Simulation summary

PET-OMat-S (machine-learned potential) run on ordered TiNiSi0.5Ge0.5 (P21/m), 2:2 superlattice finished: G_VRH = 80.19 GPa, aggregate Young's modulus Y (VRH) = 206.1 GPa, ω_max(Γ) of the simulation cell = 405.1 1/cm, ν (Hill average) = 0.285, longitudinal wave velocity of the polycrystalline aggregate = 6.460 km/s, polycrystalline transverse sound velocity = 3.542 km/s
SevenNet-l3i5 (machine-learned potential) run on ordered In0.5Ga0.25Al0.25Sb (R3m) finished: G_VRH = 14.63 GPa, aggregate Young's modulus Y (VRH) = 38.62 GPa, elastic stiffness coefficient c11 = 59.70 GPa, elastic stiffness coefficient c12 = 27.27 GPa, elastic stiffness coefficient c13 = 22.86 GPa, elastic stiffness coefficient c33 = 56.32 GPa
r²SCAN run on PuRu3B2 (P6/mmm) (remark: doubtful) finished: G_VRH = 104.8 GPa, aggregate Young's modulus Y (VRH) = 273.1 GPa, elastic stiffness coefficient c11 = 369.8 GPa, elastic stiffness coefficient c12 = 157.8 GPa, elastic stiffness coefficient c13 = 163.9 GPa, elastic stiffness coefficient c33 = 375.9 GPa
PET-OMat-S (machine-learned potential) run on Ba4Ca8AlPb3 (Cm) finished: G_VRH = 11.68 GPa, aggregate Young's modulus Y (VRH) = 29.23 GPa, ω_max(Γ) of the simulation cell = 208.4 1/cm, formation energy referenced to the Cmcm phases of BaCa2Al and BaCa2Pb = 0.124 meV/atom, ν (Hill average) = 0.252, longitudinal wave velocity of the polycrystalline aggregate = 3.011 km/s